- CaAgInF6 (P42nm): r²SCAN Debye temperature 252 K, minimum lattice thermal conductivity 0.71 W/(m K)
- Co2Ga2Ge (P-3m1): r²SCAN elastic constant (C11) 271 GPa, elastic constant (C12) 123 GPa, elastic constant (C13) 93.5 GPa, elastic constant (C33) 311 GPa, elastic constant (C44) 79.1 GPa, elastic constant (C14) -7.1 GPa
- YbNi2B2C(1 0 1) surface (I4/mmm), terminated by Ni over B and, on the other side, terminated by Yb over Ni: r²SCAN mean surface energy 2.33 J/m², mean tensile surface stress averaged over directions 0.6 N/m
- BaCaMgAu2 (I-4m2): r²SCAN absorption of a small sphere in water (400 to 700 nm) 46 μm²/μm³, absorption of a small sphere in water (700 to 1350 nm) 6.2 μm²/μm³
- chalcopyrite-type ZnSiP2: rev-vdW-DF2 isotropic shear modulus 54.2 GPa, isotropic Young's modulus 135 GPa, isotropic Poisson's ratio 0.242, elastic constant C11 137 GPa, elastic constant C12 59.3 GPa, elastic constant C13 63.8 GPa
- La2Pt4GaAs3 (P-4m2): r²SCAN mean interband ε2 from 800 to 2500 nm 24
- ordered Cs0.375Rb0.625H (R-3m): r²SCAN+rVV10 elastic constant (C11) 21.9 GPa, elastic constant (C12) 5.6 GPa, elastic constant (C13) 8.1 GPa, elastic constant (C33) 19.8 GPa, elastic constant (C44) 10.9 GPa, elastic constant (C14) -3.7 GPa
- SrMg (C2/m): r²SCAN volume 37.0 Å³/atom
- Ba2ZnSi2S7 (C2/c), 300 K: r²SCAN+rVV10 median free path (heat carriers) 61 nm, median speed (heat carriers) 2.3 km/s, median lifetime (heat carriers) 24 ps
- In2GaCl3 (P-1): r²SCAN+rVV10 volume 26.9 Å³/atom
- Na2Sr2Ag15 (R-3m), (01-12) surface: r²SCAN work function 3.36 eV
- CuAl2(110) [I4/mcm]/CdS(110) [F-43m] stack: r²SCAN+rVV10 (remark: this method failed a lab check: work of separation) work of separation 1.14 J/m²
- LiMnAs (P4/nmm): HSE06 calculated band gap 1.38 eV
- Y3SbS6 (Cmc21): r²SCAN field gradient Vzz (Sb) -8.48 ×10²¹ V/m², field gradient's asymmetry (Sb) 0.22, quadrupole coupling size (Sb) 111 MHz, highest NQR line (Sb) 33.1 MHz
- ErCoO3 (Pnma): r²SCAN+U mean electron mass 1.40 m_e
- Hf2Zn3In3 (Pmmm): r²SCAN interband ε2 (0.5 eV) 11, interband ε2 (0.75 eV) 7.9, interband ε2 (1 eV) 9.4, interband ε2 (1.25 eV) 13, interband ε2 (1.5 eV) 16, interband ε2 (2 eV) 28
- InGaB2N4 (I-42m): PET-OMat-S (machine-learned potential) volume 9.4 Å³/atom
- Ba4Ta2WO12 (R3m): r²SCAN vibrational free energy (50 K) 58 meV/atom, vibrational free energy (100 K) 55 meV/atom, vibrational free energy (200 K) 43 meV/atom, vibrational free energy (298 K) 22 meV/atom, vibrational free energy (600 K) -81 meV/atom, vibrational free energy (1000 K) -272 meV/atom
- ScZrIn2 (Cmmm): r²SCAN electrons per atom (filled shells, Sc 3d) 1.9, band centre from the Fermi level (filled shells, Sc 3d) -1.48 eV, electrons per atom (filled shells, Zr 4d) 3.2, band centre from the Fermi level (filled shells, Zr 4d) -1.57 eV, electrons per atom (filled shells, In 5s) 1.1, band centre from the Fermi level (filled shells, In 5s) -6.06 eV
- GaAl3SbAs3 (Pmm2): PBEsol (remark: doubtful) mean electronic relative permittivity 11.27, long-wavelength refractive index (mean over directions) 3.357
- WIn2OF5 (I4mm), under 12 GPa: PBEsol volume 13.4 Å³/atom
- La2Hf2O7 (Cmc21): r²SCAN percent change of axes for 1 percent of volume (a) 0.09, percent change of axes for 1 percent of volume (b) 0.58, percent change of axes for 1 percent of volume (c) 0.33
- La2Co2SnC (Immm): r²SCAN log moment slope with log volume 3.81, hydrostatic bulk modulus 82.4 GPa
- FePt3 (Pmmn): r²SCAN shear modulus 67.0 GPa, Young's modulus 184 GPa, Poisson ratio 0.37, density 18.1 g/cm³, hydrostatic bulk modulus 243 GPa, universal anisotropy index 0.35; vs measured: FePt3 (isoferroplatinum, Pm-3m): density = 18.41 g/cm³ (calculated from X-ray cell)